monoclinic UHg3Te2Br6 (C2/m, #12) / r2SCAN+U shifted to the HSE06 gap / calculated absorption edge offset above E_g 0.59 eV / direct optical absorption onset E_onset at 10 μm⁻¹ 3.39 eV / direct contribution to the absorption coefficient at 589 nm 0.00 per μm / ideal solar cell efficiency for a 0.5 μm thick absorber with direct absorption only 6.0 %
orthorhombic NiRuDy (Imma, #74), -1.2% (100) biaxial strain / PBEsol (remark: doubtful: the cells may be in different spin or electronic states, so their differences needn't come from the stated change) / electronic DOS in a window of about ±0.2 eV centered on the Fermi energy 2.795 states/eV per atom / spin polarization P close to the Fermi level -71.83 % / maximum local spin moment 4.711 Bohr magnetons / E_strained − E_unstrained 9.268 meV/atom
rutile-type nickel fluoride / PBE / spin moment of nickel 1.61 Bohr magnetons [lab value: ordered moment = 2 μB (rutile, for Ni)]
SrZnGe (P-6m2) / r2SCAN / interband part of Im ε(ω) at a photon energy of 0.5 eV 13 / interband part of Im ε(ω) at a photon energy of 0.75 eV 9.4 / interband part of Im ε(ω) at a photon energy of 1 eV 3.9 / interband part of Im ε(ω) at a photon energy of 1.25 eV 11 / interband part of Im ε(ω) at a photon energy of 1.5 eV 12 / interband part of Im ε(ω) at a photon energy of 2 eV 21
orthorhombic ZnMg14CuO16 (Pmmm, #47) / r2SCAN / E_hull 20 meV/atom / atomisation energy per atom 5.07 eV per atom / density 4.03 g/cc
monoclinic Co5Ni (P2/m, #10), in the NiCu5 lattice / PET-OMat-S (machine-learned potential) / minimum optical phonon frequency ω_min at the Γ point (imaginary modes negative) 109.9 1/cm
Cu(VO)2(PO4)2 (P21/c) / r2SCAN+U / effective mass of holes in a direction inclined at 18° to [10−1] 6.5 m₀ / b-axis hole mass m_h,b 11 m₀
tetragonal CuY5Te4 (I4/m, #87) / r2SCAN+rVV10 / real permittivity ε′ at 633 nm 2.2 / imaginary part of the relative permittivity at 633 nm 7.5
YZr3Ir2 (Pmc21), (010) surface, ending in Y over ZrIr / r2SCAN / outward relaxation of surface Y atoms relative to the slab center 0.02 Å
orthorhombic PtLaSr (Pmmn, #59) / r2SCAN+rVV10 / interband part of Im ε(ω) at a photon energy of 0.5 eV 36 / interband part of Im ε(ω) at a photon energy of 0.75 eV 30 / interband part of Im ε(ω) at a photon energy of 1 eV 37 / interband part of Im ε(ω) at a photon energy of 1.25 eV 28 / interband part of Im ε(ω) at a photon energy of 1.5 eV 18 / interband part of Im ε(ω) at a photon energy of 2 eV 9.7
orthorhombic magnesium chromate (Cmcm, #63), positive charge carriers (holes) / HSE06 + SOC / S at carrier concentration 1e+18 cm⁻³ and T = 600 K 735 μV K⁻¹ / S at carrier concentration 1e+19 cm⁻³ and T = 600 K 536 μV K⁻¹ / S at carrier concentration 1e+20 cm⁻³ and T = 600 K 341 μV K⁻¹ / S at carrier concentration 1e+21 cm⁻³ and T = 600 K 168 μV K⁻¹
tetragonal CuPtY2 (P4/mmm, #123) / r2SCAN / enthalpy of formation -0.79 eV per atom
rhombohedral Bi3Ti4Sb (R3, #146) / PET-MAD-S 1.6 (machine-learned potential) / bulk elastic modulus 89 GPa
monoclinic Ag3In2P3O12 (C2/c, #15) / r2SCAN shifted to the HSE06 gap / direct optical absorption onset E_onset at 1 μm⁻¹ 4.19 eV / calculated absorption edge offset above E_g 1.19 eV / direct optical absorption onset E_onset at 10 μm⁻¹ 6.27 eV / direct contribution to the absorption coefficient at 589 nm 0.00 per μm / ideal solar cell efficiency for a 0.5 μm thick absorber with direct absorption only 0.4 %
trigonal Ag2AuY3 (P-3m1, #164) / r2SCAN / density 8.001 g/cc / average nearest-neighbor distance 3.086 Å / unit cell dimension a 5.099 Å / cell parameter along the c axis 6.263 Å / ⟨d_NN⟩ (Au site, 8-fold coordination) 3.111 Å
monoclinic Y2P4O13 (C2/c, #15) / r2SCAN / density 3.06 g/cc / energy above the convex hull of competing phases 44 meV/atom / atomisation energy per atom 5.96 eV per atom